Simulation summary

We ran PBE+D3(BJ) on Hf$_2$ZrSiSe$_8$ in Amm2, no. 38 and found that its cell volume (Z = 2) is 593.4 Å³ and its volume per atom is 24.73 Å³.
When Ba$_2$Sr$_6$Ti$_5$Re$_3$O$_{24}$ in P4/mmm, no. 123 is calculated with r²SCAN+U, the cell volume (40 atoms) is 494.0 Å³ and the volume per atom is 12.35 Å³.
We ran PET-OMAD-S (machine-learned potential) on Si$_3$As$_4$ in P6$_3$/m, no. 176 and found that its cell volume (Z = 2) is 342.9 Å³ and its volume per atom is 24.49 Å³.
We ran r²SCAN+D4 on Hg$_2$TaOF$_5$ in P$\bar{1}$, no. 2 and found that its cell volume (18 atoms) is 305.5 Å³ and its volume per atom is 16.97 Å³.
When Cu$_5$Cr$_2$O$_{10}$ in P$\bar{1}$, no. 2 is calculated with r²SCAN+U, the cell volume (17 atoms) is 201.4 Å³.
When BaCaPt$_4$ in F$\bar{4}$3m, no. 216 is calculated with r²SCAN, the cell volume is 480.5 Å³, the number of formula units Z is 4 and the volume per atom is 20.02 Å³.
We ran r²SCAN-L on Ru$_3$RhAl$_4$ in Cmmm, no. 65 and found that its cell volume (Z = 2) is 213.9 Å³ and its volume per atom is 13.37 Å³.
We ran GGA-PBE on PbSi3Ge4 in P3m1 and found that its cell volume (8 atoms) is 195.2 Å³ and its volume per atom is 24.40 Å³.